At the PBEsol0 level, Cu2MgCl4 (space group C2) (remark: doubtful: it includes the strain energy of another functional's geometry) shows a total energy with respect to the I-42m-ordered phase of -0.255 meV atom⁻¹. According to r²SCAN+rVV10, LaAuBi (space group #12) has a bare intraband plasma frequency ħω_p of 1.99 eV, a lowest of the three principal unscreened plasma energies of 1.55 eV, a lowest plasmon energy of 11.33 eV, a solar absorptance αs (opaque) of 48 %, a daylight transmission at 10 nm thickness of 21 % and a hyperbolic window width of 0.00 eV.